DFT results

r2SCAN + spin-orbit coupling gives electron transport in orthorhombic germania in #40 a Seebeck coefficient at 600 K (doping 1e+18 per cm³) of -492 μV/K, a Seebeck coefficient at 600 K (doping 1e+19 per cm³) of -297 μV/K and a Seebeck coefficient at 600 K (doping 1e+20 per cm³) of -123 μV/K.
HSE06 + spin-orbit coupling gives valence-band holes in tetragonal indium monofluoride in #129 a Seebeck coefficient at 600 K (doping 1e+18 per cm³) of -16 μV/K, a Seebeck coefficient at 600 K (doping 1e+19 per cm³) of -16 μV/K, a Seebeck coefficient at 600 K (doping 1e+20 per cm³) of -15 μV/K and a Seebeck coefficient at 600 K (doping 1e+21 per cm³) of -1 μV/K.
r2SCAN + spin-orbit coupling gives electrons in SrLa4Al4TiO15 in Cmmm a Seebeck coefficient at 600 K (doping 1e+18 per cm³) of -742 μV/K, a Seebeck coefficient at 600 K (doping 1e+19 per cm³) of -544 μV/K, a Seebeck coefficient at 600 K (doping 1e+20 per cm³) of -346 μV/K and a Seebeck coefficient at 600 K (doping 1e+21 per cm³) of -149 μV/K.
r2SCAN + spin-orbit coupling predicts that valence-band holes in double perovskite Ca<sub>2</sub>InNbO<sub>6</sub> has a Seebeck coefficient at 600 K (doping 1e+18 per cm³) of 847 μV/K, a Seebeck coefficient at 600 K (doping 1e+19 per cm³) of 649 μV/K, a Seebeck coefficient at 600 K (doping 1e+20 per cm³) of 450 μV/K and a Seebeck coefficient at 600 K (doping 1e+21 per cm³) of 254 μV/K.
HSE06 + spin-orbit coupling predicts that valence-band holes in orthorhombic ordered Mg<sub>0.5</sub>Zn<sub>0.5</sub>S in #26 has a Seebeck coefficient at 600 K (doping 1e+18 per cm³) of 717 μV/K, a Seebeck coefficient at 600 K (doping 1e+19 per cm³) of 519 μV/K, a Seebeck coefficient at 600 K (doping 1e+20 per cm³) of 325 μV/K and a Seebeck coefficient at 600 K (doping 1e+21 per cm³) of 149 μV/K.
HSE06 + spin-orbit coupling predicts that holes in Rb2KYF6 in P21/c (remark: The holes are so heavy that they may hop rather than move in bands, which the calculation assumes) has a Seebeck coefficient at 600 K (doping 1e+18 per cm³) of 912 μV/K, a Seebeck coefficient at 600 K (doping 1e+19 per cm³) of 714 μV/K, a Seebeck coefficient at 600 K (doping 1e+20 per cm³) of 516 μV/K and a Seebeck coefficient at 600 K (doping 1e+21 per cm³) of 319 μV/K.
HSE06 + spin-orbit coupling gives electron transport in tetragonal indium monoselenide in #139 a Seebeck coefficient at 600 K (doping 1e+18 per cm³) of -44 μV/K, a Seebeck coefficient at 600 K (doping 1e+19 per cm³) of -132 μV/K, a Seebeck coefficient at 600 K (doping 1e+20 per cm³) of -156 μV/K and a Seebeck coefficient at 600 K (doping 1e+21 per cm³) of -41 μV/K.
HSE06 + spin-orbit coupling predicts that valence-band holes in monoclinic Ba<sub>5</sub>SrO<sub>6</sub> in #12 has a Seebeck coefficient at 600 K (doping 1e+18 per cm³) of 778 μV/K, a Seebeck coefficient at 600 K (doping 1e+19 per cm³) of 580 μV/K, a Seebeck coefficient at 600 K (doping 1e+20 per cm³) of 383 μV/K and a Seebeck coefficient at 600 K (doping 1e+21 per cm³) of 195 μV/K.
r2SCAN + spin-orbit coupling predicts that electron transport in monoclinic bismuth selenite in #14 has a Seebeck coefficient at 600 K (doping 1e+18 per cm³) of -665 μV/K, a Seebeck coefficient at 600 K (doping 1e+19 per cm³) of -467 μV/K, a Seebeck coefficient at 600 K (doping 1e+20 per cm³) of -267 μV/K and a Seebeck coefficient at 600 K (doping 1e+21 per cm³) of -59 μV/K.
r2SCAN+U + spin-orbit coupling predicts that electron transport in orthorhombic InTiF<sub>5</sub> in #71 (remark: The electrons are so heavy that they may hop rather than move in bands, which the calculation assumes) has a Seebeck coefficient at 600 K (doping 1e+18 per cm³) of -817 μV/K, a Seebeck coefficient at 600 K (doping 1e+19 per cm³) of -618 μV/K, a Seebeck coefficient at 600 K (doping 1e+20 per cm³) of -420 μV/K and a Seebeck coefficient at 600 K (doping 1e+21 per cm³) of -222 μV/K.
r2SCAN + spin-orbit coupling gives electrons in CaGaSn in P63/mmc (remark: The undoped crystal's own electrons and holes change the coefficient by 10 μV/K or more up to 10²¹ per cm³ at 300 K, up to 10²¹ at 600 K and up to 10²¹ at 900 K, and the second set's often at heavier doping and lower temperature too. Those values hang on the overlap, and on giving electrons and holes the same relaxation time. r2SCAN can close a real gap. HSE06 gives these bands no gap) a Seebeck coefficient at 600 K (doping 1e+18 per cm³) of -26 μV/K, a Seebeck coefficient at 600 K (doping 1e+19 per cm³) of -27 μV/K, a Seebeck coefficient at 600 K (doping 1e+20 per cm³) of -30 μV/K and a Seebeck coefficient at 600 K (doping 1e+21 per cm³) of -39 μV/K.
r2SCAN + spin-orbit coupling gives electrons in AgGa5Te8 in C2 (remark: The undoped crystal's own electrons and holes change the coefficient by 10 μV/K or more up to 10¹⁹ per cm³ at 600 K and up to 10¹⁹ at 900 K, and the second set's often at heavier doping and lower temperature too. Those values hang on the gap, and on giving electrons and holes the same relaxation time. r2SCAN usually makes a gap too narrow. HSE06 gives these bands a gap of 0.56 eV) a Seebeck coefficient at 600 K (doping 1e+18 per cm³) of -185 μV/K, a Seebeck coefficient at 600 K (doping 1e+19 per cm³) of -212 μV/K and a Seebeck coefficient at 600 K (doping 1e+20 per cm³) of -101 μV/K.
r2SCAN + spin-orbit coupling gives valence-band holes in fluorite-type uranium dinitride (remark: The undoped crystal's own electrons and holes change the coefficient by 10 μV/K or more up to 10¹⁸ per cm³ at 600 K and up to 10²⁰ at 900 K, and the second set's often at heavier doping and lower temperature too. Those values hang on the gap, and on giving electrons and holes the same relaxation time. r2SCAN usually makes a gap too narrow. HSE06 gives these bands a gap of 1.35 eV) a Seebeck coefficient at 600 K (doping 1e+18 per cm³) of 490 μV/K, a Seebeck coefficient at 600 K (doping 1e+19 per cm³) of 604 μV/K, a Seebeck coefficient at 600 K (doping 1e+20 per cm³) of 413 μV/K and a Seebeck coefficient at 600 K (doping 1e+21 per cm³) of 222 μV/K.
r2SCAN + spin-orbit coupling predicts that holes in Mg6Bi2PN in Fm-3m (remark: The undoped crystal's own electrons and holes change the coefficient by 10 μV/K or more up to 10¹⁸ per cm³ at 600 K and up to 10¹⁹ at 900 K, and the second set's often at heavier doping and lower temperature too. Those values hang on the gap, and on giving electrons and holes the same relaxation time. r2SCAN usually makes a gap too narrow. HSE06 gives these bands a gap of 0.61 eV) has a Seebeck coefficient at 600 K (doping 1e+18 per cm³) of 472 μV/K, a Seebeck coefficient at 600 K (doping 1e+19 per cm³) of 289 μV/K, a Seebeck coefficient at 600 K (doping 1e+20 per cm³) of 128 μV/K and a Seebeck coefficient at 600 K (doping 1e+21 per cm³) of 76 μV/K.
r2SCAN + spin-orbit coupling predicts that holes in CaCuTeF in P4/nmm has a Seebeck coefficient at 600 K (doping 1e+18 per cm³) of 618 μV/K, a Seebeck coefficient at 600 K (doping 1e+19 per cm³) of 421 μV/K, a Seebeck coefficient at 600 K (doping 1e+20 per cm³) of 237 μV/K and a Seebeck coefficient at 600 K (doping 1e+21 per cm³) of 106 μV/K.
HSE06 + spin-orbit coupling predicts that electron transport in monoclinic PtGeSe<sub>4</sub> in #12 has a Seebeck coefficient at 600 K (doping 1e+18 per cm³) of -676 μV/K, a Seebeck coefficient at 600 K (doping 1e+19 per cm³) of -479 μV/K, a Seebeck coefficient at 600 K (doping 1e+20 per cm³) of -290 μV/K and a Seebeck coefficient at 600 K (doping 1e+21 per cm³) of -138 μV/K.
r2SCAN + spin-orbit coupling gives holes in BiRuSe in P21/c (remark: The undoped crystal's own electrons and holes change the coefficient by 10 μV/K or more up to 10¹⁹ per cm³ at 600 K and up to 10²⁰ at 900 K, and the second set's often at heavier doping and lower temperature too. Those values, of which some even have their sign reversed, hang on the gap, and on giving electrons and holes the same relaxation time. r2SCAN usually makes a gap too narrow. HSE06 gives these bands a gap of 0.80 eV) a Seebeck coefficient at 600 K (doping 1e+18 per cm³) of 6 μV/K, a Seebeck coefficient at 600 K (doping 1e+19 per cm³) of 418 μV/K, a Seebeck coefficient at 600 K (doping 1e+20 per cm³) of 303 μV/K and a Seebeck coefficient at 600 K (doping 1e+21 per cm³) of 137 μV/K.
r2SCAN + spin-orbit coupling predicts that valence-band holes in monoclinic PbTaF<sub>7</sub> in #11 has a Seebeck coefficient at 600 K (doping 1e+18 per cm³) of 733 μV/K, a Seebeck coefficient at 600 K (doping 1e+19 per cm³) of 535 μV/K, a Seebeck coefficient at 600 K (doping 1e+20 per cm³) of 337 μV/K and a Seebeck coefficient at 600 K (doping 1e+21 per cm³) of 146 μV/K.
r2SCAN + spin-orbit coupling gives electrons in ZnIn2Te4 in I-4 a Seebeck coefficient at 600 K (doping 1e+18 per cm³) of -482 μV/K, a Seebeck coefficient at 600 K (doping 1e+19 per cm³) of -304 μV/K, a Seebeck coefficient at 600 K (doping 1e+20 per cm³) of -176 μV/K and a Seebeck coefficient at 600 K (doping 1e+21 per cm³) of -83 μV/K.
HSE06 + spin-orbit coupling gives holes in LiZnN in F-43m a Seebeck coefficient at 600 K (doping 1e+18 per cm³) of 698 μV/K, a Seebeck coefficient at 600 K (doping 1e+19 per cm³) of 500 μV/K, a Seebeck coefficient at 600 K (doping 1e+20 per cm³) of 304 μV/K and a Seebeck coefficient at 600 K (doping 1e+21 per cm³) of 128 μV/K.
HSE06 + spin-orbit coupling predicts that electrons in NbAs2 in C2/m has a Seebeck coefficient at 600 K (doping 1e+18 per cm³) of -19 μV/K, a Seebeck coefficient at 600 K (doping 1e+19 per cm³) of -26 μV/K, a Seebeck coefficient at 600 K (doping 1e+20 per cm³) of -76 μV/K and a Seebeck coefficient at 600 K (doping 1e+21 per cm³) of -48 μV/K.
r2SCAN + spin-orbit coupling gives electron transport in tetragonal AgCuHgGeS<sub>4</sub> in #82 (remark: The undoped crystal's own electrons and holes change the coefficient by 10 μV/K or more up to 10¹⁸ per cm³ at 600 K and up to 10¹⁹ at 900 K, and the second set's often at heavier doping and lower temperature too. Those values hang on the gap, and on giving electrons and holes the same relaxation time. r2SCAN usually makes a gap too narrow. HSE06 gives these bands a gap of 1.03 eV) a Seebeck coefficient at 600 K (doping 1e+18 per cm³) of -184 μV/K, a Seebeck coefficient at 600 K (doping 1e+19 per cm³) of -132 μV/K and a Seebeck coefficient at 600 K (doping 1e+20 per cm³) of -61 μV/K.
HSE06 + spin-orbit coupling predicts that electron transport in 3R-molybdenum sulfide selenide in #160 has a Seebeck coefficient at 600 K (doping 1e+18 per cm³) of -718 μV/K, a Seebeck coefficient at 600 K (doping 1e+19 per cm³) of -520 μV/K, a Seebeck coefficient at 600 K (doping 1e+20 per cm³) of -324 μV/K and a Seebeck coefficient at 600 K (doping 1e+21 per cm³) of -144 μV/K.
r2SCAN + spin-orbit coupling predicts that electron transport in monoclinic calcium tetrafluoroborate in #12 has a Seebeck coefficient at 600 K (doping 1e+18 per cm³) of -548 μV/K, a Seebeck coefficient at 600 K (doping 1e+19 per cm³) of -351 μV/K, a Seebeck coefficient at 600 K (doping 1e+20 per cm³) of -167 μV/K and a Seebeck coefficient at 600 K (doping 1e+21 per cm³) of -46 μV/K.